Computed values

| formula | symmetry | method | average volume per atom [Å3/atom] |
|---|---|---|---|
| PoO4Se | Ima2, orthorhombic | r²SCAN | 15.6 |
| AuCu2Pd | P4/mmm, tetragonal | r²SCAN | 13.8 |
| Pd5Se | C2/m, monoclinic | r²SCAN | 15.4 |
| AgTaTiC | R3m, rhombohedral | r2SCAN+rVV10 | 14.4 |